Computed values

When orthorhombic GaAu3Ba2 (space group Pmm2, No. 25) is calculated with r2SCAN, the absorption of a small sphere in water (400 to 700 nm) is 29 μm²/μm³ and the absorption of a small sphere in water (700 to 1350 nm) is 9.6 μm²/μm³.
We ran r2SCAN on tetragonal CuZrMg (space group I4mm, No. 107) and found that its absorption of a small sphere in water (400 to 700 nm) is 17 μm²/μm³ and its absorption of a small sphere in water (700 to 1350 nm) is 7.6 μm²/μm³.
We ran r2SCAN on Ca2NiGa3 (space group P63/mmc) and found that its absorption of a small sphere in water (400 to 700 nm) is 15 μm²/μm³ and its absorption of a small sphere in water (700 to 1350 nm) is 5.2 μm²/μm³.
We ran r2SCAN on orthorhombic AlEr (space group Pbcm, No. 57) and found that its absorption of a small sphere in water (400 to 700 nm) is 17 μm²/μm³ and its absorption of a small sphere in water (700 to 1350 nm) is 4.6 μm²/μm³.
We ran r2SCAN on BaNiGa3 (space group Cmcm) and found that its absorption of a small sphere in water (400 to 700 nm) is 21 μm²/μm³ and its absorption of a small sphere in water (700 to 1350 nm) is 4.7 μm²/μm³.
When tetragonal Ni9Ge2S2 (space group I-4m2, No. 119) is calculated with r2SCAN, the absorption of a small sphere in water (400 to 700 nm) is 21 μm²/μm³ and the absorption of a small sphere in water (700 to 1350 nm) is 3.5 μm²/μm³.
We ran r2SCAN on tetragonal V2B (space group I4/mcm, No. 140) and found that its absorption of a small sphere in water (400 to 700 nm) is 10 μm²/μm³ and its absorption of a small sphere in water (700 to 1350 nm) is 3.7 μm²/μm³.
We ran r2SCAN on hexagonal AlCoNb (space group P-62m, No. 189) and found that its absorption of a small sphere in water (400 to 700 nm) is 8.7 μm²/μm³ and its absorption of a small sphere in water (700 to 1350 nm) is 2.4 μm²/μm³.